Computed values

Q: What does r²SCAN give for Fe5Co6Al (Immm)?
A: The total spin moment per formula unit is 24.81 μB.

Q: What does HSE give for cubic perovskite caesium calcium fluoride?
A: The magnetic moment is 0.00 μB per formula unit.